Simulation summary

ThPtSn (No. 216) was studied in PBEsol, where its conventional cell volume (Z = 4) equals 305.8 Å³.
WAl<sub>5</sub> (No. 182) was studied in PBE, where its volume of the conventional unit cell (12 atoms) equals 185.5 Å³.
Ti<sub>2</sub>WNi (No. 225) was studied in r²SCAN, where its unit cell volume (Z = 4) equals 232.2 Å³.
Within r2SCAN+D3(BJ), ordered TaMoS<sub>3.5</sub>Te<sub>0.5</sub> (No. 156) is found to have a unit cell volume (12 atoms) of 234.3 Å³.
Within PBEsol, Rh2O3(II)-type Ga<sub>2</sub>O<sub>3</sub> is found to have a unit-cell volume of 189.4 Å³, a number of atoms in the cell of 20 and a volume per atom of 9.473 Å³.
Within r2SCAN+U+rVV10, Y2CoSnO6 (R3) is found to have a unit cell volume (hexagonal axes) of 376.2 Å³ and a number of atoms in the cell of 30.
Ti<sub>3</sub>ZnGa<sub>4</sub>Al<sub>2</sub> (No. 65) was studied in r²SCAN, where its unit-cell volume equals 305.6 Å³ and its number of formula units Z equals 2.
Within r2SCAN+rVV10, ordered Sn<sub>1.5</sub>Si<sub>2.5</sub>GeC<sub>3</sub> (No. 156) is found to have a unit-cell volume (16 atoms) of 238.9 Å³ and a volume per atom of 14.93 Å³.
Within PBEsol, Ga2In3As5 (R3m) is found to have a unit cell volume (hexagonal axes, 30 atoms) of 779.5 Å³ and a volume per atom of 25.98 Å³.
PtCuB (No. 160) was studied in r2SCAN+rVV10, where its unit cell volume (hexagonal axes) equals 106.0 Å³ and its number of formula units Z equals 3.
Si-I was studied in r²SCAN, where its unit-cell volume equals 161.2 Å³, its number of atoms in the cell equals 8 and its volume per atom equals 20.15 Å³.
η2-AlCu was studied in PBEsol, where its volume of the conventional unit cell equals 274.3 Å³, its number of atoms in the cell equals 20 and its volume per atom equals 13.72 Å³.
CoPt<sub>3</sub>Cu<sub>3</sub>Ni (No. 5) was studied in MACE-MPA-0 (machine-learned potential), where its cell volume (16 atoms) equals 211.6 Å³.
Within rVV10, WSTe (No. 44) is found to have a unit cell volume of 541.2 Å³, a number of formula units Z of 8 and a volume per atom of 22.55 Å³.
Within GFN1-xTB (tight binding), ordered In<sub>0.8</sub>Al<sub>0.2</sub>P<sub>0.8</sub>Sb<sub>0.2</sub> (No. 44) is found to have a cell volume of 528.8 Å³ and a number of atoms in the cell of 20.
filled skutterudite LaFe<sub>4</sub>Sb<sub>12</sub> was studied in rev-vdW-DF2, where its unit cell volume (Z = 2) equals 765.3 Å³.
Within HSEsol, Ag<sub>3</sub>SnTe<sub>3</sub> (No. 14) is found to have a cell volume of 835.2 Å³ and a number of atoms in the cell of 28.
NaFeTiO<sub>4</sub> (No. 26) was studied in r2SCAN+U, where its unit cell volume equals 292.6 Å³ and its number of atoms in the cell equals 28.
Within rev-vdW-DF2, TiZrPtS<sub>6</sub> (No. 156) is found to have a volume of the conventional unit cell (Z = 1) of 179.8 Å³.
Within r²SCAN, K<sub>2</sub>CuPu<sub>3</sub>O<sub>12</sub> (No. 12) is found to have a cell volume V (Z = 2) of 585.7 Å³ and a volume per atom of 16.27 Å³.
Within r²SCAN, Ti<sub>3</sub>MnPd<sub>2</sub>Al<sub>3</sub> (No. 189) is found to have a unit cell volume (9 atoms) of 134.9 Å³ and a volume per atom of 14.99 Å³.
PbSi<sub>7</sub> (No. 8) was studied in r²SCAN, where its volume of the conventional unit cell equals 354.0 Å³, its number of formula units Z equals 2 and its volume per atom equals 22.13 Å³.
BaBiCuTe3 (P21/m) was studied in r2SCAN+rVV10, where its cell volume V (Z = 2) equals 399.0 Å³.
Within r²SCAN, Sc2MoO5 (Pnnm) is found to have a cell volume V (Z = 4) of 406.7 Å³ and a volume per atom of 12.71 Å³.